hexagonal Ta2GaC(0001)/cubic Xe(100) stack, coincidence cell 3 / r²SCAN+rVV10 (remark: this method failed a lab check: work of separation) / ideal work of separation (W_sep) 0.182 J/m²
MnH2C6O4S [C2/c] / r²SCAN+rVV10 / magnetization M 0.0 μ_B/atom
Al1 Te6 Ti3 [R-3] / PET-OMat-S (machine-learned potential) / lowest Γ-point phonon frequency excluding acoustic modes (imaginary reported as negative) 57.36 cm^-1
Mo1 Rb2 S1 Se2 [C2/m] / r²SCAN+rVV10 / electron effective mass 4.80 m_e
hexagonal MoSe2(0001)/rhombohedral Ba3As2O8(0001) stack / r²SCAN+rVV10 / ideal work of separation (W_sep) 0.324 J/m² / shortest film–substrate distance 3.60 Å / interface dipole 0.359 eV
Br5 Cd1 Cs3 [I4/mcm], free holes / r²SCAN+SOC (remark: The holes are so heavy that they may hop rather than move in bands, which the calculation assumes) / Seebeck coefficient S at T = 300 K and doping concentration 1e+18 cm⁻³ 734 uV/K / Seebeck coefficient S at T = 300 K and doping concentration 1e+19 cm⁻³ 536 uV/K / Seebeck coefficient S at T = 300 K and doping concentration 1e+20 cm⁻³ 339 uV/K / Seebeck coefficient S at T = 300 K and doping concentration 1e+21 cm⁻³ 140 uV/K
Mo1 N3 Ra1 [C2/m] / r²SCAN shifted to the HSE06 gap / theoretical onset energy in excess of the band gap E_g 0.12 eV / direct optical absorption onset E_onset at 10 μm⁻¹ 1.80 eV / η_max of an ideal 0.5 μm thick solar cell (direct transitions only) 29.5 %
Al2 Co1 F9 [P-3m1], neutral missing F atom (next to 1 Al and 1 Co), calculated in a cell of 36 atoms / DFT-PBEsol / DOS within ~0.4 eV of E_F 0.316 states/eV per atom / spin polarisation near the Fermi level -99.98 % / total magnetic moment per cell 11 μ_B / maximum atom-resolved spin moment 3.008 μ_B
zinc replacing germanium or silicon at the interface of Si0.5Ge0.5 grown on (001)-oriented germanium, 1.55×10¹⁴ atoms/cm² / DFT (r2SCAN) (remark: the alloy is an ordered stand-in) / site energy when replacing germanium in the interior of Si0.5Ge0.5, with the main interface site taken as zero 0.41 eV / site energy when replacing silicon in the interior of Si0.5Ge0.5, with the main interface site taken as zero 0.35 eV
PtGe2 [Pnnm] / DFT (r2SCAN) / formation energy -0.3 eV/atom
NbAs (niobium arsenide) [I41md], (114) facet / DFT (r2SCAN) / surface formation energy 2.0 J/m²
O9 P3 Tl1 [Cc] / r²SCAN shifted to the HSE06 gap / index of refraction at 589 nm along a principal axis tilted 62° from a 1.66 / refractive index n along [010] at λ = 589 nm 1.67 / refractive index at 589 nm at 23° to the c axis 1.68